DFT results

- In2GaSb2Bi (space group Imm2): PET-OMat-S (machine-learned potential) volume of the conventional unit cell (12 atoms) 427.0 Å³
- NaB15 (space group Imma): rVV10 unit cell volume 508.2 Å³, number of atoms in the cell 64
- CdI2-type tin diselenide: rev-vdW-DF2 unit cell volume 80.72 Å³, number of atoms in the cell 3
- Ti3PdAl4 (space group P4/mmm): r²SCAN unit-cell volume 125.0 Å³, number of atoms in the cell 8, volume per atom 15.63 Å³
- Co2NbGe2 (space group I4/mmm): HSE06 unit cell volume (Z = 2) 135.0 Å³
- SbSO (space group I4/mmm): PBEsol conventional cell volume 204.6 Å³, number of atoms in the cell 12
- Sr2CoO3Br (space group P4/nmm): PBE volume of the conventional unit cell 253.1 Å³, number of formula units Z 2
- KAuTe (space group P63/mmc): PBE unit-cell volume (6 atoms) 197.2 Å³, volume per atom 32.86 Å³
- NbW4MoC6 (space group P-6m2): PBEsol cell volume V (Z = 1) 125.3 Å³, volume per atom 10.44 Å³
- CdScAlTe4 (space group I-4): r²SCAN volume of the conventional unit cell 489.7 Å³, number of formula units Z 2
- ordered Ga0.5Al0.5As (space group Pmn21): PET-OMat-S (machine-learned potential) unit cell volume (8 atoms) 189.3 Å³
- Sc3Ir (space group Immm): r²SCAN conventional cell volume 162.6 Å³, number of formula units Z 2
- K3ScBr6 (space group P21/c): HSE06 cell volume (20 atoms) 706.2 Å³
- Lu2MnTiO6 (space group P21/c): r2SCAN+U cell volume (20 atoms) 228.2 Å³, volume per atom 11.41 Å³
- Co2Si5O12 (space group I-4): r2SCAN+U volume of the unit cell (Z = 2) 519.1 Å³
- Ni3AuInBi (space group P-6m2): PET-OMat-S (machine-learned potential) cell volume (Z = 1) 102.3 Å³, volume per atom 17.06 Å³